DFT results

formula & symmetry & case & theory & result & lab value \\
\hline
Ag12CuIn3 & P4/mmm & neutral Ag vacancy (site 4 of 5), 32-atom cell, from the pure elements & PBEsol & defect formation enthalpy ΔH$_{f}$ 0.82 eV & - \\
Bi$_{2}$O$_{2}$Se (bismuth oxyselenide) & I4/mmm, No. 139 & (101)-oriented surface & r²SCAN & VBM depth below vacuum 4.67 eV & Bi2O2Se (I4/mmm): surface ionisation energy = 5.1 eV (n-type, valence band level) \\
IrLa$_{2}$Ge$_{2}$ & C2/m, No. 12 & - & r²SCAN & La 5d partial density of states at the Fermi level per eV per La atom 0.67; La 4f partial density of states at the Fermi level per eV per La atom 0.086; Ir 5d partial density of states at the Fermi level per eV per Ir atom 0.56; Ge 4s partial density of states at the Fermi level per eV per Ge atom 0.018; Ge 4p partial density of states at the Fermi level per eV per Ge atom 0.45 & - \\
Zn$_{4}$Pt$_{3}$Ir & P4/mmm, No. 123 & - & r²SCAN & Re(ε) at 633 nm -7.8; optical dielectric constant (imaginary part, 633 nm) 15 & - \\
KCeCO$_{7}$P & P2$_{1}$, No. 4 & - & r²SCAN & effective hole mass parallel to a 4.0 m0 & - \\
Mo$_{3}$Nb$_{5}$ & P4/mmm, No. 123 & under an applied pressure of 4.5 GPa & r²SCAN+SOC & volume 16.6 Å³/atom & - \\
Rb3VO(CO3)(O2)2 & Cm & - & r²SCAN & bulk modulus divided by modulus of rigidity 2.42; longitudinal sound velocity 3.60 km/s; speed of sound (transverse waves) 1.86 km/s; average sound velocity 2.08 km/s; Debye temperature 243 K; minimal lattice thermal conductivity (k$_{min}$) 0.63 W m-1 K-1 & - \\
CeKGeSe$_{4}$ & P2$_{1}$, No. 4 & - & r²SCAN+rVV10 & electron occupation of the 3p subshell per potassium atom 6.0; DOS-weighted average of E − E$_{VBM}$ over occupied K 3p states -14.30 eV; electron occupation of the 5d subshell per cerium atom 1.7; electron occupation of the 4f subshell per cerium atom 1.2; DOS-weighted average of E − E$_{VBM}$ over occupied Ce 4f states -0.25 eV; electron occupation of the 4s subshell per germanium atom 1.2 & - \\
BaCeO$_{3}$ (barium cerate) & Imma, No. 74 & - & r²SCAN & hole Fröhlich coupling constant 3.23; E$_{b}$ (hole polaron) 202 meV; m$_{pol}$ (holes) 3.2 m0; average energy of the polar longitudinal-optic modes 60 meV & - \\
Na2BaAg2Sb2 & R-3m & - & r²SCAN+rVV10 shifted to the HSE06 gap & refractive index at 589 nm (E ⊥ c) 4.52; refractive index at 589 nm for light polarized along c 3.44 & - \\
SnPb$_{7}$Te$_{8}$(311) surface & Fm$\bar{3}$m, No. 225 & terminated by 2 Pb (out of Pb$_{3}$Sn), with half a layer of Te, half a layer of Pb and 4 Te beneath, from the bulk band edges & HSE06 & surface electron affinity 3.33 eV & - \\
Ba$_{2}$C$_{4}$O$_{4}$N$_{4}$ & P$\bar{1}$, No. 2 & CB electrons & HSE06 + spin-orbit coupling & absolute Seebeck coefficient S(T = 600 K) at doping level N = 1e+18 cm⁻³ -679 uV/K; absolute Seebeck coefficient S(T = 600 K) at doping level N = 1e+19 cm⁻³ -481 uV/K; absolute Seebeck coefficient S(T = 600 K) at doping level N = 1e+20 cm⁻³ -283 uV/K; absolute Seebeck coefficient S(T = 600 K) at doping level N = 1e+21 cm⁻³ -90 uV/K & - \\
SnTi$_{3}$ & Pm$\bar{3}$n, No. 223 & - & HSE03 & calculated electronic band gap 0.00 eV & - \\
Cu2SiS3 & Cmc21 & - & r²SCAN & linear thermal expansion coefficient α$_{a}$ at 300 K 12.1 10⁻⁶/K; α$_{b}$ (300 K) 13.0 10⁻⁶/K; coefficient of thermal expansion (CTE) in the c direction at 300 K 8.7 10⁻⁶/K & - \\
Ni$_{12}$FeMn$_{3}$ & P4/mmm, No. 123 & - & r²SCAN & plasma energy ħω_p 5.28 eV; square root of the mean-square Fermi velocity 5.30 ×10⁵ m/s; interconnect figure of merit ρλ 11.3 ×10⁻¹⁶ Ω m²; ħω_p,min 5.13 eV; largest principal value of ω$_{p}$ 5.35 eV; figure of merit ρλ along the optimal transport axis 10.6 ×10⁻¹⁶ Ω m² & - \\
Mg(AsF$_{6}$)$_{2}$ (magnesium hexafluoroarsenate) & P$\bar{1}$, No. 2 & - & r²SCAN+rVV10 & stiffness coefficient c$_{45}$ 4.1 GPa; stiffness coefficient c$_{46}$ -1.3 GPa; stiffness coefficient c$_{56}$ -4.2 GPa & - \\